Task: estimate the HSE result for Ti₂NbWCu₂ (P4mm, #99).
Answer: cell volume 90.52 Å³ and number of atoms in the cell 6

Q: What does r²SCAN give for A15 trivanadium silicide (Pm3̄n, #223)?
A: The conventional cell volume is 102.3 Å³, the number of formula units Z is 2 and the volume per atom is 12.79 Å³.

Task: estimate the r²SCAN result for half-Heusler ZrPdPb.
Answer: unit cell volume (Z = 4) 266.9 Å³

Task: estimate the r²SCAN result for Ra₂PbTiO₆ (Amm2, #38).
Answer: unit cell volume 304.6 Å³ and number of formula units Z 2

Task: estimate the GGA-PBEsol result for Mg2CdZn3O6 (Cm).
Answer: unit cell volume (24 atoms) 300.2 Å³

Q: What does GGA-PBEsol give for HgGa₄As₄S (R3m, #160)?
A: The volume of the conventional unit cell (hexagonal axes) is 694.6 Å³ and the number of atoms in the cell is 30.

Q: What does PET-OMAD-S (machine-learned potential) give for Pt₃Pd₂In (Fddd, #70)?
A: The unit cell volume is 740.5 Å³ and the number of formula units Z is 8.

Task: estimate the r²SCAN result for Sr₂MnPt₂ (Immm, #71).
Answer: volume of the conventional unit cell 239.9 Å³ and number of formula units Z 2

Q: What does r2SCAN+U give for Li₅Ti₂V₃O₁₀ (P1̄, #2)?
A: The cell volume V (20 atoms) is 181.0 Å³.

Q: What does GGA-PBEsol give for PdAuSn₈ (C222, #21)?
A: The unit cell volume is 484.1 Å³ and the number of formula units Z is 2.

Q: What does GGA-PBEsol give for AgCuAl₂ (P3̄m1, #164)?
A: The volume of the unit cell (4 atoms) is 66.41 Å³.

Task: estimate the GGA-PBEsol result for WCrCo (Imma, #74).
Answer: cell volume V (Z = 4) 145.9 Å³

Task: estimate the revPBE result for zirconium dioxide (ZrO₂) (P4₂/nmc, #137).
Answer: volume of the unit cell 70.05 Å³, number of atoms in the cell 6 and volume per atom 11.68 Å³

Task: estimate the SCAN result for NbRuIrCu (Pmmm).
Answer: unit cell volume (Z = 1) 55.83 Å³

Task: estimate the r2SCAN+D3(BJ) result for Ag₂HfBr₅Cl (Cm, #8).
Answer: volume of the unit cell (Z = 2) 512.1 Å³ and volume per atom 28.45 Å³

Q: What does BLYP give for Cu₂ScGaO₄ (P3̄m1, #164)?
A: The volume of the conventional unit cell is 102.1 Å³, the number of formula units Z is 1 and the volume per atom is 12.76 Å³.

Q: What does r2SCAN+U give for Sr2Co(PO4)2 (P21/c)?
A: The unit cell volume is 1055 Å³ and the number of formula units Z is 6.

Task: estimate the r²SCAN result for Ta₂Nb₂WRe₃ (Pn3̄m, #224).
Answer: volume of the conventional unit cell 261.6 Å³ and number of atoms in the cell 16

Q: What does r2SCAN-L give for Hf5Sc3In (Fmm2)?
A: The unit cell volume is 812.3 Å³ and the number of formula units Z is 4.

Task: estimate the GGA-PBEsol result for HfTaCu (I4mm, #107).
Answer: volume of the unit cell 101.8 Å³ and number of atoms in the cell 6

Q: What does TM give for MgHfPtZn (F4̄3m, #216)?
A: The cell volume V is 264.9 Å³ and the number of atoms in the cell is 16.

Task: estimate the SevenNet-0 (machine-learned potential) result for MgMn₅SSe₅ (Cm, #8) (remark: not the ground state).
Answer: conventional cell volume (Z = 2) 478.3 Å³

Task: estimate the GGA-PBEsol result for AgGeNO (Pmmn, #59).
Answer: cell volume V 93.12 Å³, number of formula units Z 2 and volume per atom 11.64 Å³

Q: What does PET-OMat-S (machine-learned potential) give for HfRuCoAl (F4̄3m, #216)?
A: The volume of the conventional unit cell is 232.1 Å³ and the number of formula units Z is 4.

Q: What does GGA-PBEsol give for luzonite-type AlGa₃As₄?
A: The unit cell volume is 184.1 Å³ and the number of formula units Z is 1.

Q: What does r²SCAN give for Na₂SrZn (P4mm, #99)?
A: The volume of the conventional unit cell is 133.7 Å³ and the number of formula units Z is 1.

Task: estimate the PBE0 result for Ge₃SeTe₂ (P3m1, #156).
Answer: unit-cell volume (6 atoms) 156.7 Å³ and volume per atom 26.12 Å³

Q: What does PET-OMat-S (machine-learned potential) give for GaB5N5P (P3m1)?
A: The volume of the conventional unit cell (Z = 1) is 92.73 Å³.

Task: estimate the GGA-PBEsol result for Nb₂MoVO₈ (Cmm2, #35) (remark: not the ground state).
Answer: conventional cell volume (Z = 2) 263.8 Å³ and volume per atom 10.99 Å³

Q: What does TM give for TaHfWMo (F4̄3m, #216)?
A: The volume of the unit cell (16 atoms) is 276.1 Å³ and the volume per atom is 17.25 Å³.

Q: What does revPBE give for monoclinic chlorate of potash (P2₁/m, #11)?
A: The unit cell volume is 211.0 Å³ and the number of atoms in the cell is 10.

Task: estimate the HSE result for MgInZr8Cu2 (I4/mmm).
Answer: unit cell volume (24 atoms) 507.1 Å³ and volume per atom 21.13 Å³